DFT (r2SCAN) gives NaPr2IrO6 (space group P21/c) a Curie–Weiss temperature excluding 4f moments of 11 K.